DFT results

* Cu₂Rh₃Sr (space group P6/mmm, hexagonal): DFT (r2SCAN) 4d orbital population per Rh atom (occupied states) 8.4, EF-referenced center of mass of the occupied Rh 4d partial DOS -2.21 eV, 3d orbital population per Cu atom (occupied states) 9.7, EF-referenced center of mass of the occupied Cu 3d partial DOS -2.81 eV
* ScCsP₂Se₃S₄ (space group C2, monoclinic): r2SCAN+rVV10 3p orbital population per S atom (occupied states) 4.6, centroid of the occupied S 3p PDOS (E_VBM = 0) -2.26 eV
* CaNiCu2Ga4 (space group R-3m): DFT (r2SCAN) 3d orbital population per Ni atom (occupied states) 8.9, EF-referenced center of mass of the occupied Ni 3d partial DOS -2.10 eV, 3d orbital population per Cu atom (occupied states) 9.7, EF-referenced center of mass of the occupied Cu 3d partial DOS -3.74 eV, 4s orbital population per Ga atom (occupied states) 1.3, EF-referenced center of mass of the occupied Ga 4s partial DOS -6.60 eV
* C₁₄H₁₅FeNO₂ (space group P2₁, monoclinic): r2SCAN+rVV10 2p orbital population per N atom (occupied states) 3.7, centroid of the occupied N 2p PDOS (E_VBM = 0) -3.79 eV, 1s orbital population per H atom (occupied states) 0.7, centroid of the occupied H 1s PDOS (E_VBM = 0) -6.61 eV, 3d orbital population per Fe atom (occupied states) 6.7, centroid of the occupied Fe 3d PDOS (E_VBM = 0) -0.59 eV
* Mg6RhSb2 (space group P-62m): DFT (r2SCAN) 4d orbital population per Rh atom (occupied states) 9.1, EF-referenced center of mass of the occupied Rh 4d partial DOS -1.92 eV, 5s orbital population per Sb atom (occupied states) 1.9, EF-referenced center of mass of the occupied Sb 5s partial DOS -9.49 eV, 5p orbital population per Sb atom (occupied states) 4.8, EF-referenced center of mass of the occupied Sb 5p partial DOS -2.77 eV
* NbGaSr₄O₈ (space group P2₁/c, monoclinic): DFT (r2SCAN) 2p orbital population per O atom (occupied states) 5.1, centroid of the occupied O 2p PDOS (E_VBM = 0) -1.48 eV
* Y2CoPt (space group Amm2): DFT (r2SCAN) 4d orbital population per Y atom (occupied states) 2.0, EF-referenced center of mass of the occupied Y 4d partial DOS -2.29 eV, 3d orbital population per Co atom (occupied states) 7.8, EF-referenced center of mass of the occupied Co 3d partial DOS -2.20 eV, 5d orbital population per Pt atom (occupied states) 9.0, EF-referenced center of mass of the occupied Pt 5d partial DOS -3.81 eV
* Ga₂In (space group Imma, orthorhombic): DFT (r2SCAN) 5s orbital population per In atom (occupied states) 1.3, EF-referenced center of mass of the occupied In 5s partial DOS -4.13 eV, 5p orbital population per In atom (occupied states) 1.4, EF-referenced center of mass of the occupied In 5p partial DOS -4.06 eV, 4s orbital population per Ga atom (occupied states) 1.1, EF-referenced center of mass of the occupied Ga 4s partial DOS -5.87 eV
* V₂PaCsO₇ (space group P4/mmm, tetragonal): DFT (r2SCAN) 3d orbital population per V atom (occupied states) 3.0, centroid of the occupied V 3d PDOS (E_VBM = 0) -3.93 eV, 2p orbital population per O atom (occupied states) 4.8, centroid of the occupied O 2p PDOS (E_VBM = 0) -4.40 eV
* Al₂ZnMg₈ (space group Immm, orthorhombic): DFT (r2SCAN) 3d orbital population per Zn atom (occupied states) 10, EF-referenced center of mass of the occupied Zn 3d partial DOS -7.59 eV, 3p orbital population per Al atom (occupied states) 3.8, EF-referenced center of mass of the occupied Al 3p partial DOS -2.53 eV
* Ag₄LaCa₂Sr (space group R3̄m, rhombohedral): DFT (r2SCAN) 5d orbital population per La atom (occupied states) 2.8, EF-referenced center of mass of the occupied La 5d partial DOS -1.57 eV, 4f orbital population per La atom (occupied states) 0.1, EF-referenced center of mass of the occupied La 4f partial DOS -2.03 eV, 4d orbital population per Ag atom (occupied states) 9.9, EF-referenced center of mass of the occupied Ag 4d partial DOS -4.99 eV
* ZrCu₂Te₂Se (space group C2/m, monoclinic): DFT (r2SCAN) 3d orbital population per Cu atom (occupied states) 9.8, EF-referenced center of mass of the occupied Cu 3d partial DOS -2.93 eV, 4d orbital population per Zr atom (occupied states) 2.9, EF-referenced center of mass of the occupied Zr 4d partial DOS -3.17 eV, 5s orbital population per Te atom (occupied states) 1.8, EF-referenced center of mass of the occupied Te 5s partial DOS -11.81 eV
* Zn₂Au₂Li (space group C2/m, monoclinic): DFT (r2SCAN) 5d orbital population per Au atom (occupied states) 9.8, EF-referenced center of mass of the occupied Au 5d partial DOS -4.97 eV, 3d orbital population per Zn atom (occupied states) 10, EF-referenced center of mass of the occupied Zn 3d partial DOS -7.69 eV
* AlAgP₂Se₆ (space group C2, monoclinic): r2SCAN+rVV10 4d orbital population per Ag atom (occupied states) 9.9, centroid of the occupied Ag 4d PDOS (E_VBM = 0) -3.27 eV, 3p orbital population per Al atom (occupied states) 1.8, 3p orbital population per P atom (occupied states) 3.1, 4p orbital population per Se atom (occupied states) 4.4, centroid of the occupied Se 4p PDOS (E_VBM = 0) -3.08 eV
* MnSr₅S₆ (space group C2/m, monoclinic): r2SCAN+rVV10 3d orbital population per Mn atom (occupied states) 5.3, centroid of the occupied Mn 3d PDOS (E_VBM = 0) -2.37 eV, 3p orbital population per S atom (occupied states) 5.4, centroid of the occupied S 3p PDOS (E_VBM = 0) -1.48 eV
* Zr₄GeSb₇ (space group Pm, monoclinic): DFT (r2SCAN) 4d orbital population per Zr atom (occupied states) 3.2, EF-referenced center of mass of the occupied Zr 4d partial DOS -2.32 eV, 4s orbital population per Ge atom (occupied states) 1.5, EF-referenced center of mass of the occupied Ge 4s partial DOS -8.35 eV, 4p orbital population per Ge atom (occupied states) 2.8, EF-referenced center of mass of the occupied Ge 4p partial DOS -3.19 eV